Calculated properties

PBEsol run on CdZn2Se2Te (space group Cmc21, #36) finished: unit cell volume (24 atoms) = 620.4 Å³
r2SCAN run on Ta2ZnAl (space group Amm2, #38) finished: volume of the unit cell = 129.7 Å³, number of formula units Z = 2, volume per atom = 16.21 Å³
r2SCAN run on CrAu7Bi (space group P2/m, #10) finished: unit cell volume = 1374 Å³, number of atoms in the cell = 72
rev-vdW-DF2 run on FePS3 (iron thiophosphate) (space group C2/m, #12) (remark: not the ground state) finished: cell volume V = 376.1 Å³, number of atoms in the cell = 20
r2SCAN+U run on Ba4Sr4PbFe4Sn2O16Cl6 (space group P-4m2) finished: volume of the conventional unit cell (Z = 1) = 644.9 Å³
PBEsol run on VMoF6 (space group R-3, #148) finished: unit cell volume (hexagonal axes) = 319.8 Å³, number of formula units Z = 3, volume per atom = 13.33 Å³
r2SCAN+rVV10 run on AuZn2AlPo4 (space group I-42m) finished: unit cell volume (16 atoms) = 512.2 Å³
r2SCAN run on KNaAg2Se2 (space group P-3m1, #164) finished: volume of the conventional unit cell = 147.1 Å³, number of formula units Z = 1
PBEsol run on wurtzite BeTe (space group P63mc) finished: unit cell volume = 87.98 Å³, number of formula units Z = 2
r2SCAN+D3(BJ) run on BiAs3SeTe5 (space group Cm, #8) finished: volume of the unit cell = 589.5 Å³, number of atoms in the cell = 20
r2SCAN run on Cu3Au-type VPt3 finished: cell volume V (4 atoms) = 59.23 Å³, volume per atom = 14.81 Å³
PBEsol run on RhCo (space group P63/mmc, #194) finished: volume of the unit cell (4 atoms) = 49.03 Å³, volume per atom = 12.26 Å³
HSE06 run on BiPaO4 (space group I41/amd, #141) finished: volume of the unit cell (24 atoms) = 323.5 Å³, volume per atom = 13.48 Å³
PBE run on Ta (tantalum metal) (space group Im-3m, #229) finished: unit cell volume = 36.64 Å³, number of atoms in the cell = 2
r2SCAN+U run on MnVO4 (space group C2/c) finished: unit cell volume (24 atoms) = 291.8 Å³
r2SCAN-L run on TiCoAgAl (space group I-4m2, #119) finished: volume of the conventional unit cell (Z = 2) = 115.6 Å³
PBEsol run on ZnCdGeSiO6 (space group Pc, #7) finished: unit cell volume = 187.0 Å³, number of formula units Z = 2
PET-OMat-S (machine-learned potential) run on tetragonal tungsten monoboride finished: cell volume V = 168.1 Å³, number of formula units Z = 8
LDA run on In2SeCl4 (space group I4/mmm, #139) finished: cell volume (Z = 2) = 377.2 Å³
SevenNet-l3i5 (machine-learned potential) run on CaCd2ZnO4 (space group P3m1, #156) finished: cell volume = 128.8 Å³, number of formula units Z = 1
r2SCAN run on SrLuCuSe3 (space group Cmcm, #63) finished: unit cell volume = 570.3 Å³, number of formula units Z = 4
SevenNet-l3i5 (machine-learned potential) run on TiNbSi4 (space group F222) finished: volume of the unit cell = 347.9 Å³, number of formula units Z = 4
PBEsol run on δ′-NbN (space group P63/mmc) finished: unit cell volume = 42.25 Å³, number of formula units Z = 2, volume per atom = 10.56 Å³
PBE+D3 run on Ga2AlInAs2Bi2 (space group Pm) finished: unit cell volume = 234.2 Å³, number of atoms in the cell = 8